Crystal & Symmetry & Functional & Result \\
\hline
ScHfZr2Ti4 & Amm2 & MACE-MPA-0 (machine-learned potential) & volume of the unit cell (16 atoms) 320.4 Å³ \\
monoclinic Ca3IrO6 & P21/c, #14 & DFT-r2SCAN & volume of the unit cell (20 atoms) 255.4 Å³; volume per atom 12.77 Å³ \\
tetragonal Mg2LaZn4 & I4/mmm, #139 & DFT-r2SCAN & volume of the unit cell 270.9 Å³; number of formula units Z 2 \\
hexagonal Ba2Ga3Ge & P-6m2, #187 & r2SCAN+rVV10 & volume of the unit cell 167.2 Å³; number of formula units Z 1; volume per atom 27.87 Å³ \\
Bi2Ti4O11 & C2/m & DFT-r2SCAN & volume of the unit cell (34 atoms) 414.7 Å³; volume per atom 12.20 Å³ \\
TiAu2 & I4/mmm & DFT-r2SCAN & volume of the unit cell (6 atoms) 101.4 Å³ \\
rhombohedral Ga3Al2P5 & R3m, #160 & DFT (LDA) & volume of the unit cell (hexagonal axes) 595.1 Å³; number of formula units Z 3 \\
wurtzite SiC & - & GFN1-xTB (tight binding) & volume of the unit cell (4 atoms) 45.27 Å³; volume per atom 11.32 Å³ \\